Compound & Symmetry & Theory & Result \\
\hline
Ca2TaNbO7 & Cm & DFT (r2SCAN) & unit-cell volume (Z = 2) 352.1 Å³ \\
Sb2S3 & P-3m1 & PET-OMat-S+D3(BJ) (machine-learned potential) & unit cell volume (5 atoms) 120.7 Å³ \\
CaPtCuSi2 & I-4m2 & optPBE-vdW & volume of the conventional unit cell (Z = 2) 172.8 Å³ \\
hexagonal MoP & - & N12 & volume of the conventional unit cell (2 atoms) 27.73 Å³; volume per atom 13.86 Å³ \\